Calculated properties

NaCl-type YSe; a learned potential, quasi-harmonic to first order, on a structure that the potential relaxed and DFT didn't; axial thermal expansivity (1/c)(dc/dT) at 300 K from an ML potential: 12.3 ppm/K